When Ga₃Nb₂Sc₄C₃ (space group C2/c, no. 15) is calculated with r2SCAN meta-GGA, the Sc-3d N(E_F) per eV per Sc atom is 0.48, the Nb-4d N(E_F) per eV per Nb atom is 0.65, the Ga-4s N(E_F) per eV per Ga atom is 0.035, the Ga-4p N(E_F) per eV per Ga atom is 0.22 and the C-2p N(E_F) per eV per C atom is 0.11.